1. LaAuSb2 (space group P4/nmm): HSEsol conventional cell volume (8 atoms) 202.7 Å³, volume per atom 25.34 Å³
2. La$_{2}$CoNi$_{5}$Cu$_{4}$ (space group Cmmm, #65): PET-OMat-S (machine-learned potential) conventional cell volume 354.3 Å³, number of formula units Z 2, volume per atom 14.76 Å³
3. BaCuBi (space group P6$_{3}$/mmc, #194): DFT-r2SCAN conventional cell volume (6 atoms) 185.3 Å³
4. ordered Ba$_{0.5}$Sr$_{0.25}$Ca$_{0.25}$S (space group P2/m, #10): DFT-PBEsol conventional cell volume 223.8 Å³, number of atoms in the cell 8, volume per atom 27.98 Å³
5. Ru$_{2}$AgNi (space group P4mm, #99): DFT-PBEsol conventional cell volume (Z = 1) 53.99 Å³, volume per atom 13.50 Å³
6. HfPt2In (space group P4/mmm): SOGGA conventional cell volume 70.86 Å³, number of formula units Z 1, volume per atom 17.71 Å³
7. MgIr (space group Pm-3m): r²SCAN+rVV10 conventional cell volume 29.20 Å³, number of atoms in the cell 2
8. B2NP (space group P3m1): GFN1-xTB (tight binding) conventional cell volume 35.88 Å³, number of formula units Z 1, volume per atom 8.969 Å³
9. Al$_{2}$PAs (space group P$\bar{4}$m2, #115): PET-MAD-S 1.6 (machine-learned potential) conventional cell volume 86.81 Å³, number of formula units Z 1, volume per atom 21.70 Å³
10. Ba$_{2}$ZnAsBi (space group Ima2, #46): DFT-PBEsol conventional cell volume 661.8 Å³, number of formula units Z 4
11. SrNi$_{4}$O$_{8}$ (space group R$\bar{3}$m, #166): r²SCANh conventional cell volume (hexagonal axes, Z = 3) 491.8 Å³
12. NiSi$_{2}$ (space group I4/mcm, #140): SevenNet-l3i5 (machine-learned potential) conventional cell volume (12 atoms) 148.6 Å³